Calculated properties

Compound & Symmetry & Theory & Result \\
\hline
Cu8 Lu7 Ni1 Pt16 & No. 139 & r2SCAN & conventional cell volume (64 atoms) 1007 Å³ \\
Au3 Pt1 Sn4 & No. 10 & LDA & unit cell volume (Z = 1) 172.3 Å³ \\
Mg3 Se4 Ta1 & No. 65 & MACE-MPA-0 (machine-learned potential) & volume of the conventional unit cell (16 atoms) 321.8 Å³ \\
La3S4 & I-43d & rev-vdW-DF2 & cell volume (Z = 4) 655.8 Å³; volume per atom 23.42 Å³ \\